Computed values

We ran r²SCAN on GaInScZn (Pmmm, no. 47) and found that its hull distance is 36 meV per atom, its cohesive energy is 3.11 eV/atom, its N(E_F) is 0.29 per eV per atom, its bare electronic specific heat coefficient γ is 2.72 mJ/(mol K²) and its volumetric mass density is 6.65 g/cm3.
When Ga₂PRh₅ (Pbam, no. 55) is calculated with r²SCAN, the hull distance is 28 meV per atom, the cohesive energy is 5.19 eV/atom, the N(E_F) is 0.58 per eV per atom, the bare electronic specific heat coefficient γ is 10.88 mJ/(mol K²) and the volumetric mass density is 10.5 g/cm3.
We ran r²SCAN on Co₄Ir (Imma, no. 74) and found that its hull distance is 43 meV per atom, its cohesive energy is 5.16 eV/atom, its N(E_F) is 0.67 per eV per atom, its bare electronic specific heat coefficient γ is 7.90 mJ/(mol K²), its volumetric mass density is 12.18 g/cm3 and its spin-orbit-corrected formation energy per atom is 0.043 eV/atom.
When Ga₂Sr₃ (I4/mmm, no. 139) is calculated with r2SCAN+rVV10, the hull distance is 68 meV per atom, the cohesive energy is 2.73 eV/atom, the N(E_F) is 0.39 per eV per atom, the bare electronic specific heat coefficient γ is 4.55 mJ/(mol K²) and the volumetric mass density is 3.97 g/cm3.